Simulation summary

Ga2Al3Ge3Te4 (R-3m) by r2SCAN+rVV10 -> unit cell volume (hexagonal axes, 72 atoms) 1999 Å³
GaCl2F (C2/m) by r2SCAN+rVV10 -> unit cell volume (Z = 4) 330.1 Å³
alpha-sodium azide by HSE06 -> unit cell volume (8 atoms) 118.6 Å³
KMoO2F (P3_121) by LDA -> unit cell volume 185.4 Å³, number of atoms in the cell 15